Computed values

tungsten vanadium sulfide WVS4 (Pmma); PBEsol+DMFT; Sommerfeld constant: 7.722 mJ/(mol K²)
IrCo3Ni2 intermetallic (P3m1); PBEsol+DMFT; Sommerfeld constant: 84.30 mJ/(mol K²)